With r2SCAN, we obtain for Cd2SnPbP3Bi (P1) a unit cell volume of 231.5 Å³ and a number of atoms in the cell of 8.

Calculations on SrPb2Te3 (P-3m1) with optB88-vdW yield a unit cell volume of 219.0 Å³ and a number of formula units Z of 1.

With r2SCAN, we obtain for Nb3AsP2 (P-6m2) a unit cell volume of 99.16 Å³, a number of atoms in the cell of 6 and a volume per atom of 16.53 Å³.

Calculations on RbMoS2 (P-1) with r2SCAN+rVV10 yield a unit cell volume of 326.7 Å³ and a number of formula units Z of 4.